As measured, Cs2LiYCl6 (Fm-3m) has a density of 3.31 g/cm³. According to r2SCAN+rVV10, elpasolite Cs2LiYCl6 (Fm-3m) has a density of 3.40 g/cm³, an energy above competing phases of -28 meV/atom and a cohesive energy of 4.08 eV/atom.